Calculated properties

Within DFT (r2SCAN), Co2 La2 Lu2 Sn5 (Cm) is found to have a cell volume V of 532.4 Å³, a number of formula units Z of 2 and a volume per atom of 24.20 Å³.